Calculated properties

DFT (r2SCAN) run on N2NaNb (P3_121) finished: magnetic moment per formula unit = 0.00 μB
DFT (r2SCAN) run on iron pernitride (Pnnm) (remark: doubtful: it relaxed to a cell whose proportions differ from the given one's by over 8%; other calculations of this phase find no net moment) finished: magnetic moment per formula unit = 1.88 μB
DFT (PBE) run on LiCuFeF6 (P42nm) finished: magnetic moment per formula unit = 4.00 μB
r2SCAN+rVV10 run on Ba2CaF6 (P-3) finished: magnetic moment per formula unit = 0.00 μB
r2SCAN+rVV10 run on Ba7S3F8 (R-3m) finished: magnetic moment per formula unit = 0.00 μB
DFT (r2SCAN) run on GaOs2Ta2 (R-3m) finished: magnetic moment per formula unit = 0.00 μB
DFT (r2SCAN) run on Li5O5Ta (C2/m) finished: magnetic moment per formula unit = 0.00 μB
DFT (PBEsol) run on CoNb (Pm-3m) finished: magnetic moment per formula unit = 0.00 μB
r2SCAN+D3(BJ)-ATM run on CuF6LiNa (P312) (remark: another spin order may be lower) finished: magnetic moment per formula unit = 1.00 μB
WC run on Cs2NiO2 (I4/mmm) (remark: other calculations of this phase find no net moment) finished: magnetic moment per formula unit = 2.0 μB
DFT (r2SCAN) run on Co2CuInMnSi (R3m) (remark: the magnetic order is undecided) finished: magnetic moment per formula unit = 0.00 μB
PBEsol+SOC run on Fe2CuAlC (P4/mmm) (remark: another spin order may be lower) finished: magnetic moment per formula unit = 1.04 μB